AlMoHf₂ (space group No. 225); r2SCAN; perceptual lightness L*: 74; CIE a*: 5; CIE b*: -4; CIELAB chroma C*: 6
CrMo₄W₅ (space group No. 123); r2SCAN; perceptual lightness L*: 79; CIE a*: 0.00; CIE b*: -2; CIELAB chroma C*: 2
ZnIrCoV (space group No. 216); r2SCAN; perceptual lightness L*: 83; CIE a*: -2; CIE b*: 3; CIELAB chroma C*: 4
InSc₂YC (space group No. 123); r2SCAN; perceptual lightness L*: 76; CIE a*: -2; CIE b*: -5; CIELAB chroma C*: 6
In₅Mg₂ (space group No. 127); r2SCAN; perceptual lightness L*: 95; CIE a*: -2; CIE b*: 3; CIELAB chroma C*: 4
Ga₆Mg₅Sc (space group No. 71); r2SCAN; perceptual lightness L*: 88; CIE a*: 2; CIE b*: 3; CIELAB chroma C*: 4
PdSe2 (space group Pnnm); r2SCAN; perceptual lightness L*: 75; CIE a*: -1; CIE b*: 8; CIELAB chroma C*: 8
Mg14AgSn (space group P4/mmm); r2SCAN; perceptual lightness L*: 95; CIE a*: 0.00; CIE b*: 0.00; CIELAB chroma C*: 0.00
SrAg3Mn4O12 (space group Im-3); r2SCAN+U; perceptual lightness L*: 59; CIE a*: -6; CIE b*: 0.00; CIELAB chroma C*: 6
Ga₄YCa (space group No. 191); r2SCAN; perceptual lightness L*: 73; CIE a*: -3; CIE b*: 7; CIELAB chroma C*: 7
Ag₂Mg₂Y (space group No. 139); r2SCAN; perceptual lightness L*: 84; CIE a*: -1; CIE b*: 3; CIELAB chroma C*: 3
InMgLa (space group No. 74); r2SCAN; perceptual lightness L*: 83; CIE a*: 0.00; CIE b*: 7; CIELAB chroma C*: 7